Calculated properties

PBEsol+DMFT predicts that copper on the silver site in orthorhombic AgMnSnSe4 [Imma] (substituted fraction x = 1/4) has a largest paramagnetic-state d-shell local moment at long times of 3.497 μ_B and a highest instantaneous on-site magnetic moment of the d electrons of 3.689 μ_B. PBEsol+DMFT predicts that orthorhombic Mn3Ga2Al [Cmmm] ([010]–[001] shear strain: +4.5%) has a largest paramagnetic-state d-shell local moment at long times of 2.728 μ_B and a highest instantaneous on-site magnetic moment of the d electrons of 3.088 μ_B. PBEsol+DMFT gives orthorhombic perovskite iron titanium trioxide (remark: not the ground state) a largest paramagnetic-state d-shell local moment at long times of 3.840 μ_B and a highest instantaneous on-site magnetic moment of the d electrons of 3.862 μ_B. PBEsol+DMFT gives tetragonal MnCuPt6 [I4/mmm] a largest paramagnetic-state d-shell local moment at long times of 3.893 μ_B and a highest instantaneous on-site magnetic moment of the d electrons of 4.009 μ_B. PBEsol+DMFT predicts that cubic Cr3As [Pm-3n] has a largest paramagnetic-state d-shell local moment at long times of 0.209 μ_B and a highest instantaneous on-site magnetic moment of the d electrons of 1.963 μ_B. PBEsol+DMFT gives the (110) face of cubic MnAu2Zn [Fm-3m] (6.6 Å thick layer) a largest paramagnetic-state d-shell local moment at long times of 3.930 μ_B and a highest instantaneous on-site magnetic moment of the d electrons of 3.990 μ_B. PBEsol+DMFT gives ilmenite-type ZnTiO3 [R-3] (-1.2% biaxial strain in the (0001) plane) a largest paramagnetic-state d-shell local moment at long times of 0.027 μ_B and a highest instantaneous on-site magnetic moment of the d electrons of 1.176 μ_B. PBEsol+DMFT gives tetragonal Cr7Ga [I4/mmm] a largest paramagnetic-state d-shell local moment at long times of 0.321 μ_B, a highest instantaneous on-site magnetic moment of the d electrons of 2.022 μ_B and a quasiparticle mass enhancement 1/Z of 1.336. PBEsol+DMFT predicts that tetragonal IrCo2Pt [P4/nmm] has a largest paramagnetic-state d-shell local moment at long times of 0.682 μ_B, a highest instantaneous on-site magnetic moment of the d electrons of 1.613 μ_B and a quasiparticle mass enhancement 1/Z of 1.802. PBEsol+DMFT predicts that rhombohedral Ti2Mo2C3N [R-3m] (at the lattice parameters of Ti2Cr2C3N) has a largest paramagnetic-state d-shell local moment at long times of 0.019 μ_B, a highest instantaneous on-site magnetic moment of the d electrons of 1.705 μ_B and a quasiparticle mass enhancement 1/Z of 1.083. PBEsol+DMFT predicts that tetragonal ZrVW2 [P4/mmm] has a largest paramagnetic-state d-shell local moment at long times of 0.173 μ_B, a highest instantaneous on-site magnetic moment of the d electrons of 1.765 μ_B and a quasiparticle mass enhancement 1/Z of 1.061. PBEsol+DMFT gives the (110) face of cubic VRhSb [F-43m] (8.5 Å thick layer) a largest paramagnetic-state d-shell local moment at long times of 2.357 μ_B and a highest instantaneous on-site magnetic moment of the d electrons of 2.788 μ_B. PBEsol+DMFT predicts that orthorhombic CoCuF4 [Cmmm] (1/1 SL) has a largest paramagnetic-state d-shell local moment at long times of 2.919 μ_B and a highest instantaneous on-site magnetic moment of the d electrons of 2.933 μ_B. PBEsol+DMFT gives Co5Al [P-62m] (-2% biaxial strain in the (0001) plane) a largest paramagnetic-state d-shell local moment at long times of 0.553 μ_B, a highest instantaneous on-site magnetic moment of the d electrons of 1.522 μ_B and a quasiparticle mass enhancement 1/Z of 1.884. PBEsol+DMFT predicts that the (110) face of cubic HfRhCoGa [F-43m] (4.3 Å thick layer) has a largest paramagnetic-state d-shell local moment at long times of 0.147 μ_B, a highest instantaneous on-site magnetic moment of the d electrons of 1.424 μ_B and a quasiparticle mass enhancement 1/Z of 1.246. PBEsol+DMFT gives tetragonal TaRu [P4/nmm] a largest paramagnetic-state d-shell local moment at long times of 0.165 μ_B, a highest instantaneous on-site magnetic moment of the d electrons of 1.529 μ_B and a quasiparticle mass enhancement 1/Z of 1.159. PBEsol+DMFT gives hexagonal CrMoPt6 [P-6m2] a largest paramagnetic-state d-shell local moment at long times of 3.715 μ_B and a highest instantaneous on-site magnetic moment of the d electrons of 3.921 μ_B. PBEsol+DMFT gives gallium on the zinc site in tetragonal Mn3Pd4Zn [I4/mmm] (substituted fraction x = 1/4) a largest paramagnetic-state d-shell local moment at long times of 4.008 μ_B and a highest instantaneous on-site magnetic moment of the d electrons of 4.088 μ_B. PBEsol+DMFT predicts that L12 TaCo3 [Pm-3m] (+3% [111] uniaxial strain) has a largest paramagnetic-state d-shell local moment at long times of 0.235 μ_B, a highest instantaneous on-site magnetic moment of the d electrons of 1.447 μ_B and a quasiparticle mass enhancement 1/Z of 1.513. PBEsol+DMFT predicts that triclinic C10H14N4NiO10 [P-1] (at a pressure of 6 GPa) has a largest paramagnetic-state d-shell local moment at long times of 1.841 μ_B and a highest instantaneous on-site magnetic moment of the d electrons of 1.889 μ_B. PBEsol+DMFT predicts that rhombohedral W3VCrN5 [R3m] (at the lattice parameters of Nb3VCrN5) has a largest paramagnetic-state d-shell local moment at long times of 0.450 μ_B, a highest instantaneous on-site magnetic moment of the d electrons of 1.811 μ_B and a quasiparticle mass enhancement 1/Z of 1.262. PBEsol+DMFT predicts that hexagonal MoReSi [P-62m] has a largest paramagnetic-state d-shell local moment at long times of 0.114 μ_B, a highest instantaneous on-site magnetic moment of the d electrons of 1.754 μ_B and a quasiparticle mass enhancement 1/Z of 1.080. PBEsol+DMFT gives tetragonal VPdNi6 [P4/mmm] a largest paramagnetic-state d-shell local moment at long times of 0.183 μ_B and a highest instantaneous on-site magnetic moment of the d electrons of 1.911 μ_B. PBEsol+DMFT gives tetragonal ZrMo3C4 [I4/mmm] a largest paramagnetic-state d-shell local moment at long times of 0.130 μ_B, a highest instantaneous on-site magnetic moment of the d electrons of 1.742 μ_B and a quasiparticle mass enhancement 1/Z of 1.102.